{"compound": "Br6NaNpRb", "space_group": "#163", "method": "r2SCAN+rVV10 shifted to the HSE06 gap", "photon energy at which the direct absorption coefficient reaches 1 μm⁻¹ [eV]": 3.24, "computed absorption onset energy minus bandgap [eV]": 0.10, "photon energy at which the direct absorption coefficient reaches 10 μm⁻¹ [eV]": 3.87, "α_direct at λ = 589 nm [per μm]": 0.00, "maximum theoretical PV efficiency for a 0.5-micrometer-thick absorber (direct absorption only) [%]": 1.1}
{"compound": "CrHfSi", "space_group": "#62", "method": "r²SCAN", "TMF [K]": 1710, "TCW [K]": -1510, "magnon bandwidth [meV]": 398, "spin-wave velocity along the fastest direction [km/s]": 130}
{"compound": "O11Sn4Sr4", "space_group": "#1", "method": "r²SCAN", "largest ωLO among the polar modes [cm^-1]": 738}
{"compound": "LiCu2O3", "space_group": "Cc", "method": "r²SCAN", "bulk modulus B0 [GPa]": 92}
{"compound": "Ca3LaTi4O12", "space_group": "Pm", "method": "r2SCAN+U", "computed VBM–CBM gap [eV]": 0.00}
{"compound": "Ge2Pt", "space_group": "#58", "method": "r2SCAN+rVV10", "formation energy per atom [eV per atom]": -0.33}
{"compound": "Ga2PdPtTi2", "space_group": "#187", "system": "at p = 8 GPa", "method": "PET-MAD-S 1.6 (machine-learned potential)", "remark": "without LO-TO splitting", "maximum zone-center phonon frequency (no LO-TO splitting) [cm^-1]": 316}
{"compound": "SiGe (110) (F-43m) on top of BiGaO3 (001) (Pcca)", "method": "r2SCAN+rVV10", "work of separation per unit area [J/m²]": 1.68, "shortest nearest-neighbour distance across the interface [Å]": 1.64}
{"compound": "Pd4Ag3Au4", "space_group": "Immm", "method": "r²SCAN", "ε1 at 633 nm": -5.6, "ε2 at 633 nm": 16}
{"compound": "(012)-oriented BaO9Ti4 surface", "space_group": "#59", "system": "outermost layer O, subsurface Ba (out of BaTi2O), TiO3, Ti, O, O, O, O, Ti2O (out of BaTi2O) and O, from the bulk band edges", "method": "HSE06", "surface EA [eV]": 2.86}
{"compound": "CuGaSTe", "space_group": "#24", "system": "temperature: 600, bands: hse06, carriers: holes, doping: 19", "method": "strained cells' levels (r2SCAN, without spin-orbit coupling)", "hole deformation potential [eV]": 2.2}
{"compound": "AlAs3GaIn2P", "space_group": "#8", "system": "-2% isotropic strain within the (001) plane", "method": "MN15-L", "computed VBM–CBM gap [eV]": 1.31}